When Pd6Mg5Sc (P2/m) is calculated with r2SCAN, the mean Bader charge (Sc) is 1.62 e, the mean Bader charge (Mg) is 1.58 e and the mean Bader charge (Pd) is -1.59 e.